DFT results

[r²SCAN] Ni2Li3H7 in I4/mmm: d_NN(Ni–H) = 1.59 Å, d_NN(Li–H) = 1.95 Å
[optB88-vdW] Ga3BP4 in P-4m2: volume = 18.5 Å3/atom